At the PBEsol0 level, Nb2MoO8 (Cmm2) (on the lattice of V2MoO8) shows a calculated bandgap energy of 3.49 eV.

According to DFT-r2SCAN, HfTiRh2Bi2 (Pm) has a bulk modulus B of 137 GPa.

According to r2SCAN+rVV10 shifted to the HSE06 gap, RbAg3Te2 (C2/m) has a refractive index nb at 589 nm of 2.97, a refractive index at 589 nm for light polarized almost perpendicular to the bc plane of 3.09 and a principal refractive index at 589 nm (axis inclined 9° to c) of 3.50.

At the r2SCAN+U level, Co2MnPaO6 (P1) shows a calculated bandgap energy of 1.38 eV.

At the AFQMC on cohesion (with the RPA's size correction) level, ZnBe3Te4 (P-43m) shows an atomisation energy per atom calculated with AFQMC of 3.185 eV atom⁻¹ and a correlation share of E_coh of 36 %.

According to DFT-HSE06, LiYb(CN2)2 (Pbcn) has a calculated minimum direct energy gap of 2.99 eV.

At the DFT-r2SCAN level, Hf2TcIr (Fm-3m) shows an intraband plasma frequency of 3.36 eV, an RMS Fermi velocity of 6.85 ×10⁵ m/s and a bulk resistivity × electron mean free path of 31.9 ×10⁻¹⁶ Ω m².

According to DFT-r2SCAN, Li8Nb2O9 (P-1) has a bulk-to-shear modulus ratio of 1.49, a P-wave velocity VP of 7.51 km/s, a transverse elastic wave velocity vt of 4.47 km/s, a mean acoustic wave velocity of 4.94 km/s, a Debye temperature θD of 696 K and a minimum lattice thermal conductivity κ_min of 2.0 W/m-K.